Within LDA, ZnRhF6 (P-3) (remark: doubtful: it includes the strain energy of another functional's geometry) is found to have an energy relative to the R-3 order of 119.3 meV/atom.